DFT results

When Ba3Mo2O9 (space group R-3m) is calculated with DFT-PBEsol, the lowest optical phonon at the zone centre (negative if imaginary) is -146.8 cm⁻¹, the mean electronic relative permittivity is 5.486, the long-wavelength refractive index (mean over directions) is 2.342 and the birefringence (extraordinary less ordinary index) is -0.170. We ran DFT-r2SCAN on 2H-SiC (space group No. 186) (-0.8% uniaxial deformation along [1-100]) and found that its lowest optical phonon at the zone centre (negative if imaginary) is 270.6 cm⁻¹, its mean lattice thermal conductivity at 300 K is 485.7 W/(m K), its lattice thermal conductivity across the c axis at 300 K is 512.2 W/(m K), its lattice thermal conductivity along the c axis at 300 K is 432.7 W/(m K) and its mean lattice thermal conductivity at 300 K with a single isotope of each element is 550.7 W/(m K). As measured, unstrained SiC (4H, P63mc) has a thermal conductivity of 4.9 W/(cm K) (300 K). As measured, unstrained SiC (6H, P63mc) has a thermal conductivity of 490 W/(m K) (single crystal, in the basal plane, 300 K, high purity) and a thermal conductivity of 273 W/(m K) (single crystal, along c, 300 K, semi-insulating). When C15 Cr2Nb (+1.5% (001) biaxial strain) is calculated with BEEF-vdW, the lowest optical phonon at the zone centre (negative if imaginary) is 182.7 cm⁻¹. When TlRbGe2Cl6 (space group No. 146) is calculated with PET-OMAD-S (machine-learned potential), the lowest optical phonon at the zone centre (negative if imaginary) is 24.96 cm⁻¹. When GaSrN (space group No. 129) is calculated with DFT-PBEsol, the lowest optical phonon at the zone centre (negative if imaginary) is 64.77 cm⁻¹. When Sb4S5 (space group P21) (at 2 GPa) is calculated with rVV10, the lowest optical phonon at the zone centre (negative if imaginary) is 29.37 cm⁻¹. We ran DFT-PBEsol on Cu3Zn (space group No. 225) and found that its lowest optical phonon at the zone centre (negative if imaginary) is 164.8 cm⁻¹. We ran PET-OMAD-S (machine-learned potential) on B3AlAsSb3 (space group No. 160) and found that its lowest optical phonon at the zone centre (negative if imaginary) is 54.76 cm⁻¹. We ran Stillinger-Weber (force field) on ordered Cd0.5Hg0.5S0.5Te0.5 (space group No. 25) (+0.8% (001) biaxial strain) and found that its lowest optical phonon at the zone centre (negative if imaginary) is 43.59 cm⁻¹. When ordered In0.6Ga0.4As0.8Sb0.2 (space group No. 160) is calculated with DFT-PBEsol, the lowest optical phonon at the zone centre (negative if imaginary) is 27.33 cm⁻¹, the mean lattice thermal conductivity at 300 K is 6.504 W/(m K), the lattice thermal conductivity across the c axis at 300 K is 7.612 W/(m K) and the mean lattice thermal conductivity at 300 K with a single isotope of each element is 6.532 W/(m K). We ran MACE-MPA-0 (machine-learned potential) on TlAgTe (space group No. 187) and found that its lowest optical phonon at the zone centre (negative if imaginary) is 18.45 cm⁻¹. When La6InAgZn4 (space group I4/mmm) (on the lattice of Y6InAgZn4) is calculated with MACE-MPA-0 (machine-learned potential), the lowest optical phonon at the zone centre (negative if imaginary) is -35.47 cm⁻¹. When InScS2 (space group No. 194) is calculated with DFT-PBEsol, the lowest optical phonon at the zone centre (negative if imaginary) is 36.89 cm⁻¹. We ran PET-OMat-S (machine-learned potential) on InZrHf (space group No. 129) (-2.4% (110) biaxial strain) and found that its lowest optical phonon at the zone centre (negative if imaginary) is 61.13 cm⁻¹. When CdSrBaAs2 (space group No. 36) (-2% (001) biaxial strain) is calculated with PET-OMat-S (machine-learned potential), the lowest optical phonon at the zone centre (negative if imaginary) is 59.03 cm⁻¹. We ran DFT-HSE06 on Ga2InP2Sb (space group No. 44) (-2.25% uniaxial deformation along [010]) and found that its lowest optical phonon at the zone centre (negative if imaginary) is 52.68 cm⁻¹. We ran PET-OMat-S (machine-learned potential) on YSc3In2N6 (space group P3m1) (+1.5% biaxial strain in the (10-10) plane) and found that its lowest optical phonon at the zone centre (negative if imaginary) is 65.33 cm⁻¹. We ran DFT-PBEsol on AlGa2BP4 (space group No. 160) (cell parameters taken from Ga2AlBAs4) and found that its lowest optical phonon at the zone centre (negative if imaginary) is 69.80 cm⁻¹. When Ru2YSiP (space group No. 107) is calculated with HISS, the lowest optical phonon at the zone centre (negative if imaginary) is 152.5 cm⁻¹. We ran DFT-r2SCAN on MoSrF6 (space group No. 87) (remark: doubtful: the run may have ended in a false, metastable or unconverged electronic or spin state) and found that its lowest optical phonon at the zone centre (negative if imaginary) is -1433 cm⁻¹. When Ca3La4O9 (space group R32) is calculated with DFT-PBEsol, the lowest optical phonon at the zone centre (negative if imaginary) is -86.56 cm⁻¹, the mean electronic relative permittivity is 4.186, the long-wavelength refractive index (mean over directions) is 2.046 and the birefringence (extraordinary less ordinary index) is -0.013. When BeCaSi2N4 (space group No. 82) is calculated with r2SCAN+D4, the lowest optical phonon at the zone centre (negative if imaginary) is 182.9 cm⁻¹, the mean electronic relative permittivity is 4.740, the long-wavelength refractive index (mean over directions) is 2.177 and the birefringence (extraordinary less ordinary index) is -0.017. We ran DFT-PBEsol on ordered In0.5Al0.5P0.5Sb0.5 (space group No. 160) and found that its lowest optical phonon at the zone centre (negative if imaginary) is 32.90 cm⁻¹. We ran DFT-PBEsol on HfAu2BaSe3S (space group No. 1) (cell parameters taken from BaAg2HfSe3S) and found that its lowest optical phonon at the zone centre (negative if imaginary) is 28.74 cm⁻¹. We ran BEEF-vdW on IrRhAl2 (space group Cmme) and found that its lowest optical phonon at the zone centre (negative if imaginary) is 23.34 cm⁻¹. We ran MACE-MPA-0 (machine-learned potential) on Ba4AsO6 (space group No. 167) and found that its lowest optical phonon at the zone centre (negative if imaginary) is -228.8 cm⁻¹. We ran PET-OMat-S+D3(BJ) (machine-learned potential) on HfPb2GeO8 (space group Imm2) and found that its lowest optical phonon at the zone centre (negative if imaginary) is 51.21 cm⁻¹, its mean lattice thermal conductivity at 300 K is 7.332 W/(m K) and its mean lattice thermal conductivity at 300 K with a single isotope of each element is 7.361 W/(m K). When TaNiGa (space group F-43m) (+1% biaxial strain in the (001) plane) is calculated with DFT-PBEsol, the lowest optical phonon at the zone centre (negative if imaginary) is 195.0 cm⁻¹. We ran DFT-PBEsol on GaCu2PSe4 (space group No. 121) and found that its lowest optical phonon at the zone centre (negative if imaginary) is 50.92 cm⁻¹. When TiPt4Al3 (space group I4/mmm) (on the lattice of TiRu4Al3) is calculated with DFT-r2SCAN, the lowest optical phonon at the zone centre (negative if imaginary) is 47.36 cm⁻¹. When CrInCaF6 (space group No. 149) (cell parameters taken from CaInVF6) is calculated with DFT-r2SCAN, the lowest optical phonon at the zone centre (negative if imaginary) is 46.68 cm⁻¹. We ran HSE06+D3 on XeF2 (space group No. 139) (at 4 gigapascals) and found that its lowest optical phonon at the zone centre (negative if imaginary) is 161.0 cm⁻¹.